{"compound": "InSb2S4Cl", "space_group": "C2/m", "system": "Mg on In's site", "method": "r2SCAN+rVV10 with HSE06 band edges", "transition level ε(0/-) measured from the VBM [eV]": 0.01, "transition level ε(0/-) measured down from the CBM [eV]": 2.19}
{"compound": "trigonal Ba6ZnMn2Cl6F12", "space_group": "P-3", "method": "r2SCAN+U", "hole mass parallel to the c-axis [m₀]": 8.6}